Computed values

crystal	symmetry	method	reflectivity at 450 nm [%]	reflectivity at 550 nm [%]	reflectivity at 633 nm [%]	reflectivity at 650 nm [%]
YbRu	Pm-3m	r2SCAN	39	56	60	61
Sc4CoPt3	No. 139	r2SCAN	34	48	59	59
BaAg6As2	No. 123	r2SCAN	47	46	42	43
Hf2Pt2CuZn	Ibam	r2SCAN	49	56	57	57
Li2Ti2RhIrGa2	P-4m2	r2SCAN	54	56	55	55
Ag2SeS	Cm	r2SCAN	52	62	61	61
Pd3IrTe8	C2/m	r2SCAN+rVV10	62	66	67	67
CaMgZnIn	No. 216	r2SCAN	54	77	78	78
YRh5InAs2	No. 123	r2SCAN	55	62	65	65
Ca2Pd4Zn5	Fmmm	r2SCAN	50	62	70	70
LaNiCuSn2	No. 129	r2SCAN	43	51	55	55
WRh5Zn4	No. 123	r2SCAN	52	54	58	59
YSc2Zr	No. 38	r2SCAN	57	60	58	58
Pd8P2Te	No. 12	r2SCAN	46	49	57	58
Hf2Ag	No. 139	r2SCAN	53	48	54	55
Sr3AlV2O9	No. 164	r2SCAN+U	27	22	18	17
Tl2Cu2GeTe4	No. 42	r2SCAN+rVV10	41	41	41	42
TaNb2W	No. 123	r2SCAN	53	54	54	54
Nb2RhSi2	No. 12	r2SCAN	53	53	56	55
Hf5Fe6Al	No. 71	r2SCAN	52	51	50	51
NiCu2Zn	No. 123	r2SCAN	64	68	63	62
Pd6S	No. 163	r2SCAN	50	54	59	59
Pd2PtAu8	No. 12	r2SCAN	53	57	61	61
ScHf2NbC4	No. 10	r2SCAN	42	44	46	47
Y2RuAg	No. 123	r2SCAN	45	51	53	54
IrCu2	No. 164	r2SCAN	61	67	69	68
Sc3PdAl3Ge2	P-62m	r2SCAN	49	51	51	51
Ti3Ru2Au	No. 123	r2SCAN	53	52	55	55
NiMn2O6	No. 162	r2SCAN+U	25	22	17	19
Sr2PtCuIn4	Amm2	r2SCAN	54	54	54	54
Sr2Pt3Zn6	No. 189	r2SCAN	60	63	67	68
Au3Sn2Bi3	Cmcm	r2SCAN+rVV10	72	72	73	74